Simulation summary

Crystal	Symmetry	System	Functional	Remark	Result
B19 MoPt	-	+0.5% strain applied along the [100] axis	MS0	-	volume 14.9 Å³/atom
L12 NiAu3	-	-	r²SCAN	-	ΔEf 0.11 eV atom⁻¹
film of tetragonal Sr2Nb5O9(001) on rhombohedral AgInO2(01-12)	-	-	r²SCAN+rVV10	-	closest atomic contact across the interface 2.37 angstrom; dipole potential step across the interface -2.53 eV
AlPO2S2	P1	-	PBEsol	-	lowest zone-centre optic mode frequency (negative when imaginary) 97.24 cm^-1
V6RhAu	Pm-3	-	r²SCAN	-	DOS at EF 1.05 per eV per atom
Mg3Ni2Si	Fd-3m	-	r²SCAN	-	abs. cross section per particle volume (small sphere in water, 400–700 nm) 14 μm²/μm³; abs. cross section per particle volume (small sphere in water, 700–1350 nm) 4.1 μm²/μm³
CaPtAl3	Pnma	-	r²SCAN	-	shortest Pt–Al bond length 2.44 angstrom; shortest Ca–Pt bond length 3.13 angstrom
LuBiO2	R-3m	electrons in the conduction band	r²SCAN with spin–orbit coupling	The undoped crystal's own electrons and holes change the coefficient by 10 μV/K or more up to 10²¹ per cm³ at 300 K, up to 10²¹ at 600 K and up to 10²¹ at 900 K, and the second set's often at heavier doping and lower temperature too. Those values, of which some even have their sign reversed, hang on the overlap, and on giving electrons and holes the same relaxation time. r2SCAN can close a real gap. HSE06 gives these bands no gap	Seebeck coefficient α for a doping density of 1e+18/cm³ at 300 K -3 uV/K; Seebeck coefficient α for a doping density of 1e+19/cm³ at 300 K -3 uV/K; Seebeck coefficient α for a doping density of 1e+20/cm³ at 300 K -1 uV/K; Seebeck coefficient α for a doping density of 1e+21/cm³ at 300 K 1 uV/K
Ag2Mn3O8	C2/m	-	r²SCAN+U	-	bare plasma frequency ωpl 0.88 eV; √⟨v_F²⟩ 1.27 ×10⁵ m/s; ρλ 86.8 ×10⁻¹⁶ Ω m²; minimum plasma energy ħω_p 0.72 eV; highest plasma frequency ωp in any direction 1.14 eV; ρλ along the most favorable axis 56.0 ×10⁻¹⁶ Ω m²
Sr2Sc2Bi2S	I4/mmm	-	r²SCAN+rVV10	-	main component Vzz of the EFG tensor at S 1.98 ×10²¹ V/m²; S quadrupolar asymmetry parameter ηQ 0.00; S NQCC (absolute value) 3.32 MHz; highest nuclear quadrupole resonance frequency of sulfur 1.66 MHz
BaSrCaAu2	C2/m	-	r²SCAN	-	visible light transmission (VLT) through a 10 nm film 52 %; hyperbolic bandwidth 0.00 eV; average imaginary part of the interband relative permittivity (800–2500 nm) 33
TiMo4In	F-43m	using the TiFe4In cell parameters	PET-OMat-S (machine-learned potential)	-	longitudinal acoustic velocity (polycrystalline average) 7.485 km s⁻¹; transverse acoustic velocity vT in polycrystalline form 3.287 km s⁻¹; Debye temperature (elastic) 464.4 K
Li2CaNpCl8	P-1	-	r²SCAN+rVV10	-	me* (2° from [001]) 5.2 mₑ
CuAu5Bi	P4/mmm	-	r²SCAN	-	(ρλ)_max (worst transport axis) 12.8 ×10⁻¹⁶ Ω m²
Ga0.5In0.5Se	R3m	random solid solution	HSE06	-	calculated SOC-corrected band gap 1.41 eV; calculated bowing parameter b of the energy gap 0.28 eV
wolframite-type FeVO4	-	-	SevenNet-l3i5 (machine-learned potential)	without LO-TO splitting	maximum zone-center phonon frequency (no LO-TO splitting) 753 cm^-1
AlGeS	R-3m	-	HSE06 with spin–orbit coupling	-	thermoelectric power of the undoped crystal parallel to the a axis at 600 K 214 uV/K; thermoelectric power of the undoped crystal parallel to the a axis at 900 K 109 uV/K; Sc (undoped, 600 K) -906 uV/K; Sc (undoped, 900 K) -684 uV/K
KTlSn2Br6	R3	-	r²SCAN	doubtful: it relaxed to a cell whose proportions differ from the given one's by over 8%	hole eff. mass (directional harmonic avg.) 0.542 mₑ; modulus of rigidity (Hill average) 2.13 GPa; E_Hill 5.81 GPa; highest phonon frequency at q = 0 for the cell used in the calculation 174.8 cm^-1; E_mix (ref. TlSnBr3 and KSnBr3, both R3c) 0.209 meV per atom; isotropic Poisson ratio (VRH) 0.366
SrHfF6	Cmme	-	r²SCAN	-	calculated minimum direct band gap with spin-orbit coupling 8.00 eV
bct In	-	-	r²SCAN	-	total magnetic moment per atom 0.00 μ_B/atom
Ca5Au4Ge	P4/mmm	-	r²SCAN	-	bare plasma frequency ωpl 5.55 eV; √⟨v_F²⟩ 7.08 ×10⁵ m/s; ρλ 12.4 ×10⁻¹⁶ Ω m²; minimum plasma energy ħω_p 3.97 eV; highest plasma frequency ωp in any direction 6.18 eV; ρλ along the most favorable axis 9.85 ×10⁻¹⁶ Ω m²
Ba4AsH5	C2/m	-	r²SCAN+rVV10	-	effective hole mass parallel to b 0.68 mₑ; hole effective mass at 3 degrees from the direction perpendicular to the ab plane 11 mₑ
Y3Ir2Cu	Pnma	-	r²SCAN	-	DOS at EF 0.48 per eV per atom
Bi4Te3Se3	Cm	electrons in the conduction band	r²SCAN with spin–orbit coupling	The undoped crystal's own electrons and holes change the coefficient by 10 μV/K or more up to 10¹⁸ per cm³ at 300 K, up to 10¹⁹ at 600 K and up to 10²⁰ at 900 K, and the second set's often at heavier doping and lower temperature too. Those values hang on the gap, and on giving electrons and holes the same relaxation time. r2SCAN usually makes a gap too narrow. HSE06 gives these bands a gap of 0.21 eV	(S²σ/τ)_max at T = 300 K 3.8 ×10¹⁰ W/(m K² s); (S²σ/τ)_max at T = 600 K 9.6 ×10¹⁰ W/(m K² s); (S²σ/τ)_max at T = 900 K 17 ×10¹⁰ W/(m K² s)